Simulation summary

* BaCl4 [P-1]: PBEsol unit cell volume (Z = 2) 277.0 Å³, volume per atom 27.70 Å³